{"formula": "TlTi2Cl8", "sg": "P-1, #2", "xc": "hybrid DFT (HSE06)", "computed band gap [eV]": 0.23}